| crystal | symmetry | method | total magnetic moment [μB/formula unit] |
|---|---|---|---|
| LuAsO3 | Pnma | HSE06 | 0.00 |